First-principles data

Crystal	Symmetry	Functional	Result
macedonite (lead(II) titanate)	-	r²SCAN	unit cell volume (Z = 1) 65.24 Å³
Mg2ZnO3	C2/m	rigid-ion Morse (force field)	unit cell volume 224.8 Å³; number of formula units Z 4; volume per atom 9.368 Å³
InPS4	I-4	r2SCAN+rVV10	unit cell volume 288.4 Å³; number of formula units Z 2
Cs2Ta3I5Br4	C2/m	rev-vdW-DF2	unit cell volume 2025 Å³; number of formula units Z 4
La5YAg4	P4/mmm	PBEsol	unit cell volume (10 atoms) 277.9 Å³; volume per atom 27.79 Å³
SrTh2N2H4	I4/mmm	r²SCAN	unit cell volume (18 atoms) 289.3 Å³
B19 VPt	Pmma	optB88-vdW	unit cell volume (Z = 2) 57.24 Å³
In2Al2N3Sb	Pm	HISS	unit cell volume (Z = 1) 129.9 Å³
HfTiNb2O8	I-42m	MACE-MPA-0 (machine-learned potential)	unit cell volume 263.5 Å³; number of formula units Z 2
Sn2PbSi	R3m	PBE	unit cell volume (hexagonal axes, 12 atoms) 404.4 Å³
MgVF4	Cmmm	r2SCAN+U	unit cell volume (12 atoms) 140.2 Å³
YIr4B4	P42/n	r²SCAN	unit cell volume 229.0 Å³; number of formula units Z 2; volume per atom 12.72 Å³